First-principles data

Q: What does DFT (r2SCAN) give for LaPtAl₄ in No. 63?
A: The Im ε_inter at ħω = 0.5 eV is 73, the Im ε_inter at ħω = 0.75 eV is 43, the Im ε_inter at ħω = 1 eV is 32, the Im ε_inter at ħω = 1.25 eV is 30, the Im ε_inter at ħω = 1.5 eV is 30 and the Im ε_inter at ħω = 2 eV is 20.

Q: What does DFT (r2SCAN) give for TaFe4Ni in F-43m?
A: The Im ε_inter at ħω = 3 eV is 14 and the Im ε_inter at ħω = 5 eV is 11.

Q: What does DFT (r2SCAN) give for HfRh₅P in No. 123?
A: The Im ε_inter at ħω = 3 eV is 20 and the Im ε_inter at ħω = 5 eV is 13.

Q: What does DFT (r2SCAN) give for Hf₄CuSi₃ in No. 25?
A: The Im ε_inter at ħω = 3 eV is 15 and the Im ε_inter at ħω = 5 eV is 10.